Calculated properties

Q: What does r2SCAN give for AlB2 (P6/mmm)?
A: The states at the Fermi level is 0.12 per eV per atom.